Crystal; Space group; Case; Theory; Remark; Result; lab value
a-O₆₀Sn₂₀Zn₂₀; -; Hf_Sn defect, site-to-site average; DFT-r2SCAN; "the same calculation in HSE06 failed its lab check; a learned potential made the glass"; (1+/0) defect level above the top of the valence band 0.01 eV; -
YF₃; P6₃/m, hexagonal; Fᵢ defect; DFT-HSE06; -; "(1+/0) defect level above the top of the valence band 1.06 eV; (1+/0) defect level below the bottom of the conduction band 9.37 eV; (0/1−) defect level above the top of the valence band 4.18 eV; (0/1−) defect level below the bottom of the conduction band 6.25 eV"; -
C₁₆H₁₂N₂O₈; P1̄, triclinic; v_H defect, 2i Wyckoff site with reduced coordinates (0.24, 0.62, 0.99); r²SCAN+rVV10 with HSE06 band edges; -; "(1+/0) defect level above the top of the valence band 2.10 eV; (1+/0) defect level below the bottom of the conduction band 1.14 eV"; -
α-FeP₄; -; C_P defect, Wyckoff 4e, x = 0.49, y = 0.22, z = 0.97; r²SCAN with HSE06 band edges; -; "(0/1−) defect level above the top of the valence band 0.78 eV; (0/1−) defect level below the bottom of the conduction band 1.26 eV"; -
Mg₃WO₆; R3̄, rhombohedral; v_O defect, 18f lattice site located at 0.02, 0.2, 0.4; r²SCAN with HSE06 band edges; further charges may be stable; "(2+/1+) defect level above the top of the valence band 3.79 eV; (2+/1+) defect level below the bottom of the conduction band 1.02 eV; (1+/0) defect level above the top of the valence band 4.16 eV; (1+/0) defect level below the bottom of the conduction band 0.65 eV"; -
Zr₃Sn₂Se₈; C2/m, monoclinic; Zr_Sn defect; DD-RSH-CAM; further charges may be stable; "(2+/1+) defect level above the top of the valence band 0.85 eV; (2+/1+) defect level below the bottom of the conduction band 0.00 eV; (1+/0) defect level above the top of the valence band 0.85 eV; (1+/0) defect level below the bottom of the conduction band 0.00 eV"; -
WMoS4; P-3m1; W vacancy; DFT-HSE06; -; "(0/1−) defect level above the top of the valence band 0.42 eV; (0/1−) defect level below the bottom of the conduction band 0.93 eV; (1−/2−) defect level above the top of the valence band 0.99 eV; (1−/2−) defect level below the bottom of the conduction band 0.36 eV"; -
TiSn₃O₈; Immm, orthorhombic; v_O defect, Wyckoff position 8m (0.24, 0, 0.19); DFT-HSE06; further charges may be stable; "(2+/0) defect level above the top of the valence band 2.67 eV; (2+/0) defect level below the bottom of the conduction band 1.11 eV"; -
wurtzite AlN; P63mc; Si on N's site; DFT-HSE06; further charges may be stable; "(3+/2+) defect level above the top of the valence band 1.23 eV; (3+/2+) defect level below the bottom of the conduction band 4.37 eV; (2+/1+) defect level above the top of the valence band 1.65 eV; (2+/1+) defect level below the bottom of the conduction band 3.95 eV; (1+/0) defect level above the top of the valence band 2.29 eV; (1+/0) defect level below the bottom of the conduction band 3.31 eV"; AlN (P63mc): defect level below the conduction band 0.32 eV (for Si, donor, activation energy, Hall effect), defect level below the conduction band 62 meV (for Si, donor ionization energy, Si on cation site)
GaAg2BO4; I-4; Ag-site Ho, position 2a, x/a = 0, y/b = 0, z/c = 0; r²SCAN with HSE06 band edges; "further charges may be stable; 4f levels left out"; "(2+/1+) defect level above the top of the valence band 1.93 eV; (2+/1+) defect level below the bottom of the conduction band 0.14 eV; (1+/0) defect level below the bottom of the conduction band 0.04 eV"; -
Ag₂ZnSnS₄; I4̄2m, tetragonal; Sn_Zn defect; DFT-HSE06; further charges may be stable; "(2+/1+) defect level above the top of the valence band 0.75 eV; (2+/1+) defect level below the bottom of the conduction band 0.59 eV; (1+/0) defect level above the top of the valence band 0.82 eV; (1+/0) defect level below the bottom of the conduction band 0.52 eV"; -
BeSiP₂; I4̄2d, tetragonal; Hᵢ defect; r²SCAN with HSE06 band edges; -; "(1+/1−) defect level above the top of the valence band 1.34 eV; (1+/1−) defect level below the bottom of the conduction band 0.54 eV"; -
X2-Lu₂SiO₅; -; Luᵢ defect; DFT-HSE06; -; "(0/1−) defect level above the top of the valence band 5.96 eV; (0/1−) defect level below the bottom of the conduction band 0.29 eV"; -
4H-SiC; P6₃mc, hexagonal; F_C-Ti_Si associate; DFT-HSE06; -; "(3+/1+) defect level above the top of the valence band 1.04 eV; (3+/1+) defect level below the bottom of the conduction band 2.10 eV; (1+/0) defect level above the top of the valence band 1.95 eV; (1+/0) defect level below the bottom of the conduction band 1.19 eV; (0/1−) defect level above the top of the valence band 2.53 eV; (0/1−) defect level below the bottom of the conduction band 0.61 eV"; -
cubic BaF2; Fm-3m; Sr on Ba's site; r²SCAN with HSE06 band edges; -; "(1+/0) defect level above the top of the valence band 2.02 eV; (1+/0) defect level below the bottom of the conduction band 6.75 eV; (0/1−) defect level above the top of the valence band 8.43 eV; (0/1−) defect level below the bottom of the conduction band 0.33 eV"; -
Na₅Nd₄Si₄O₁₆F; I4̄, tetragonal; F_O defect, 8g (0.2, 0.77, 0.05); DFT-HSE06; 4f levels left out; "(1+/1−) defect level above the top of the valence band 5.13 eV; (1+/1−) defect level below the bottom of the conduction band 1.19 eV"; -
Al11O15N; P1; interstitial N; r²SCAN with HSE06 band edges; further charges may be stable; "(0/1−) defect level above the top of the valence band 3.48 eV; (0/1−) defect level below the bottom of the conduction band 2.47 eV"; -
BiO(IO3); Pca21; Zr on Bi's site; DFT-HSE06; -; "(1+/1−) defect level above the top of the valence band 2.41 eV; (1+/1−) defect level below the bottom of the conduction band 1.13 eV"; -
beta-Si₃N₄; -; Ge_Si-Si_N associate; DFT-HSE06; "some electrons of Ge_Si–Si_N(-3) may be the host's own; Ge_Si–Si_N can rearrange into a lower defect"; "(1−/3−) defect level above the top of the valence band 5.44 eV; (1−/3−) defect level below the bottom of the conduction band 0.34 eV"; -
alpha-quartz SiO₂; -; Mg_Si-N_O associate; DFT-HSE06; Mg_Si–N_O can rearrange into a lower defect; "(1−/2−) defect level above the top of the valence band 4.72 eV; (1−/2−) defect level below the bottom of the conduction band 3.06 eV"; -
KDyS₂; R3̄m, rhombohedral; v_Dy defect; r²SCAN+rVV10 with HSE06 band edges; "further charges may be stable; 4f levels left out"; "(3+/1+) defect level above the top of the valence band 0.36 eV; (3+/1+) defect level below the bottom of the conduction band 2.85 eV; (2−/3−) defect level above the top of the valence band 1.60 eV; (2−/3−) defect level below the bottom of the conduction band 1.62 eV"; -
B4 ZnO; -; Na_Zn-S_O associate; DFT-HSE06; "Na_Zn–S_O(+5) can rearrange into a lower defect; the host may rearrange around Na_Zn–S_O(+5); Na_Zn–S_O(+5) may not be converged"; "(5+/3+) defect level above the top of the valence band 0.61 eV; (5+/3+) defect level below the bottom of the conduction band 1.92 eV"; -
LaAs₂; P2₁/c, monoclinic; Hᵢ defect; r²SCAN+rVV10 with HSE06 band edges; further charges may be stable; "(1+/1−) defect level above the top of the valence band 0.38 eV; (1+/1−) defect level below the bottom of the conduction band 0.02 eV"; -
lithium niobite (LiNbO₂); -; v_O defect; DD-RSH-CAM; -; "(0/1−) defect level above the top of the valence band 1.81 eV; (0/1−) defect level below the bottom of the conduction band 0.77 eV; (1−/2−) defect level above the top of the valence band 2.38 eV"; -
Sr₃O(CO₄); I4/mcm, tetragonal; Li_Sr defect, 8h site at (0.18, 0.68, 0); DFT-HSE06; -; "(1+/1−) defect level above the top of the valence band 1.21 eV; (1+/1−) defect level below the bottom of the conduction band 5.37 eV"; -
α-quartz GeO₂; -; N_O-N_O associate; DFT-r2SCAN; -; "(1+/0) defect level above the top of the valence band 2.31 eV; (0/2−) defect level above the top of the valence band 3.34 eV"; -
RbTmO₂; R3̄m, rhombohedral; Rb_Tm defect; DD-RSH-CAM; "further charges may be stable; 4f levels left out"; "(1−/2−) defect level above the top of the valence band 2.68 eV; (1−/2−) defect level below the bottom of the conduction band 4.12 eV"; -
C12H6Li2O4; P21/c; Cl on O's site, site 4e at 0.08 0.04 0.69; DD-RSH-CAM; further charges may be stable; "(1+/0) defect level above the top of the valence band 2.57 eV; (1+/0) defect level below the bottom of the conduction band 1.92 eV"; -
Ga₄SnSb₂Se; I4̄2m, tetragonal; Se_Sb defect; r²SCAN+rVV10 with HSE06 band edges; -; "(1+/0) defect level above the top of the valence band 0.67 eV; (1+/0) defect level below the bottom of the conduction band 0.00 eV"; -
hexagonal La2O3; P-3m1; N on O's site; DFT-HSE06; "N_O(+4) may not be converged; the host may rearrange around N_O(+2)"; "(4+/2+) defect level above the top of the valence band 1.66 eV; (4+/2+) defect level below the bottom of the conduction band 3.64 eV"; -
rock-salt MgSe; Fm-3m; Al on Mg's site; r²SCAN with HSE06 band edges; -; "(1+/0) defect level above the top of the valence band 2.47 eV; (1+/0) defect level below the bottom of the conduction band 0.18 eV"; -
In3GaO6; R-3; N on O's site, site 18f at 0.02 0.2 0.4; r²SCAN with HSE06 band edges; further charges may be stable; "(3+/0) defect level above the top of the valence band 1.18 eV; (3+/0) defect level below the bottom of the conduction band 1.81 eV; (0/1−) defect level above the top of the valence band 2.04 eV; (0/1−) defect level below the bottom of the conduction band 0.96 eV"; -